First-principles data

Compound; Symmetry; Case; Functional; Remark; Result
CoInMnNi; F-43m, #216; -; r²SCAN; -; "electrons per atom (filled shells, In 5s) 1.3; band centre from the Fermi level (filled shells, In 5s) -6.73 eV; electrons per atom (filled shells, In 5p) 2.8; band centre from the Fermi level (filled shells, In 5p) -3.47 eV"
CuO12Ru2Sr6; C2/m, #12; -; r²SCAN; -; "elastic constant (C11) 196 GPa; elastic constant (C12) 82.6 GPa; elastic constant (C13) 80.2 GPa; elastic constant (C22) 195 GPa; elastic constant (C23) 82.3 GPa; elastic constant (C33) 243 GPa"
BiVSe2; C2; -; r²SCAN; -; states at Fermi level with spin-orbit coupling 0.22 per eV per atom
Ba7Bi3N2; I4/mmm, #139; -; SevenNet-l3i5 (machine-learned potential); -; volume 38.4 Å³/atom
C9H11Br2NO5; P-1, #2; -; r2SCAN+rVV10; -; formation energy -0.29 eV/atom
MnSbTe; -; neutral manganese monovacancy (V_Mn) in a sheet, 36 atoms/cell; PBEsol; -; "height between the outermost atoms 3.798 Å; mean outward shift of the defect site's first shell of neighbours -0.328 Å; largest shift of a host atom 1.010 Å"
ZnS; -; Hf migration by the interstitial mechanism, zinc-blende, charge +4; r²SCAN; "In r2SCAN a form with the displaced host atom further from the guest, or the host further rearranged, lies up to 0.3 eV below the lowest compact form; this method missed its lab check"; migration barrier (in all three dimensions) 0.89 eV
Au4Ga3GeSr2; P-4m2, #115; -; r²SCAN; -; "field gradient Vzz (Sr) 1.40 ×10²¹ V/m²; field gradient's asymmetry (Sr) 0.69; quadrupole coupling size (Sr) 10.3 MHz; highest NQR line (Sr) 1.65 MHz; field gradient Vzz (Ge) -6.61 ×10²¹ V/m²; field gradient's asymmetry (Ge) 0.00"